First-principles data

We ran GGA-PBEsol on S$_{2}$Sc$_{4}$Se$_{3}$ [C2/m] (wavelength: 555, thickness: 200) and found that its reflectivity difference ΔR between polarisations at λ = 555 nm is 1 points.